* ZrTaCl6 [Fm-3m]: PBEsol volume of the unit cell (32 atoms) 924.8 Å³
* TiAs2O6F2 [P-3m1]: SevenNet-l3i5+D3(BJ) (machine-learned potential) cell volume (11 atoms) 158.1 Å³
* InB5N3As3 [Cm]: PBEsol volume of the unit cell 291.3 Å³, number of formula units Z 2, volume per atom 12.14 Å³
* K3Nb3O6(BO3)2 [P31m]: r2SCAN conventional cell volume (20 atoms) 265.2 Å³
* Sc4Hf2Sn3C3 [C2/c]: r2SCAN unit-cell volume 858.7 Å³, number of formula units Z 4
* Mg(BC4N4)2·6H2O [P-1]: r2SCAN+rVV10 unit cell volume (Z = 2) 862.1 Å³
* Ta2VN3 [P-62c]: PET-OMat-S (machine-learned potential) unit cell volume (Z = 2) 130.3 Å³
* SrPb5Te6 [C2/m]: r2SCAN conventional cell volume 851.1 Å³, number of atoms in the cell 24
* Th4Mn2Ni8Be3Si3As4N4 [I4/mmm]: r2SCAN volume of the unit cell (56 atoms) 816.5 Å³
* Rb2LiAlH6 [Fm-3m]: MACE-MPA-0 (machine-learned potential) volume of the unit cell 534.1 Å³, number of atoms in the cell 40
* BaSrZnN2 [I4mm]: r2SCAN volume of the conventional unit cell (10 atoms) 209.1 Å³
* LuHf2O4N [Cmcm]: HSE06 unit cell volume (Z = 4) 459.2 Å³, volume per atom 14.35 Å³
* KHf4Cu2Si4P2Se2F [I4/mmm]: r2SCAN+rVV10 cell volume 566.1 Å³, number of atoms in the cell 32
* Cu2Mg3S4 [R-3m]: r2SCAN cell volume (hexagonal axes, Z = 3) 443.6 Å³
* LaAg2Si2 [I4/mmm]: PET-OMat-S (machine-learned potential) cell volume 199.0 Å³, number of formula units Z 2
* Ba2Pd3O4Cl2 [I4/mmm]: HSE06 volume of the conventional unit cell (22 atoms) 461.8 Å³